NaBeAs in P63/mmc | DFT-PBEsol | mean clamped-ion dielectric constant 8.323 | mean long-wavelength refractive index 2.885
orthorhombic CaPt₂Ga₄ in Pnma, #62 | DFT-r2SCAN | cell volume per atom 17.5 Å^3/atom